Simulation summary

CdZn7(O2)8 [R-3] / r2SCANh / formation energy -0.85 eV/atom
Sc3GaAl2N6 [P-3m1] / DFT (r2SCAN) / formation energy -1.56 eV/atom